Simulation summary

FeSnAs (P2_1/m) by r2SCAN+rVV10 → unit cell volume 885.1 Å³, number of atoms in the cell 48, volume per atom 18.44 Å³
TiNb2Si2 (P4/mbm) by PET-MAD-S 1.6 (machine-learned potential) → unit cell volume (10 atoms) 156.0 Å³, volume per atom 15.60 Å³
TiPtSi2 (Pmn2_1) by DFT-r2SCAN → unit cell volume (Z = 2) 114.9 Å³
Sc3NiB4 (Immm) by DFT-PBE → unit cell volume 208.3 Å³, number of formula units Z 2
ScTi2Pt2In3 (Amm2) by DFT-r2SCAN → unit cell volume 301.0 Å³, number of formula units Z 2
Mg3Zn3PdO8 (R-3m) by DFT-r2SCAN → unit cell volume (hexagonal axes, Z = 3) 457.6 Å³
Mo2O5 (Cmmm) by DFT (LDA) → unit cell volume (Z = 2) 178.5 Å³
BaS2O7 (P2/c) by DFT-HSE06 → unit cell volume 342.4 Å³, number of formula units Z 2, volume per atom 17.12 Å³
Rb3HgO(PO4) (Cm) by DFT-r2SCAN → unit cell volume 485.0 Å³, number of atoms in the cell 20, volume per atom 24.25 Å³
PtSnTe (Pca21) by r2SCAN+rVV10 → unit cell volume (Z = 4) 276.7 Å³
zincblende CdSe (F-43m) by Stillinger-Weber (force field) → unit cell volume 221.4 Å³, number of formula units Z 4, volume per atom 27.68 Å³
Ag2HgGeSOTe2 (P1) by DFT-PBEsol → unit cell volume (Z = 1) 184.8 Å³
EuCuTeF (P4/nmm) by DFT-r2SCAN → unit cell volume (Z = 2) 161.7 Å³, volume per atom 20.21 Å³
ErBiW2O9 (Pnma) by HSE06+D3 → unit cell volume 689.0 Å³, number of atoms in the cell 52
K2Ba4W2O11 (P1) by DFT-r2SCAN → unit cell volume (Z = 1) 331.7 Å³
ZrTi3Si2Ge2 (Pm) by PET-OMAD-S (machine-learned potential) → unit cell volume 126.2 Å³, number of formula units Z 1, volume per atom 15.78 Å³
Co2SiO4 (Fd-3m) by MACE-MPA-0 (machine-learned potential) → unit cell volume (Z = 8) 560.0 Å³
Cs4TlNbBr12 (R-3m) by SevenNet-l3i5 (machine-learned potential) → unit cell volume (hexagonal axes, 54 atoms) 2222 Å³
CdHgZn2S4 (Cm) by DFT-r2SCAN → unit cell volume 360.3 Å³, number of formula units Z 2
ThNBr (P4/nmm) by DFT-r2SCAN → unit cell volume 135.0 Å³, number of atoms in the cell 6
Ta3RuCN3 (Pm) by DFT-HSE06 → unit cell volume (8 atoms) 86.02 Å³
anosovite-type Ta3N5 by CHGNet 0.3.0+D3(BJ) (machine-learned potential) → unit cell volume 409.6 Å³, number of atoms in the cell 32, volume per atom 12.80 Å³
CaInAlF6 (P312) by DFT-r2SCAN → unit cell volume 151.8 Å³, number of formula units Z 1, volume per atom 16.87 Å³
BaGa2As2 (P2_1/c) by DFT-PBE → unit cell volume 537.3 Å³, number of formula units Z 4, volume per atom 26.86 Å³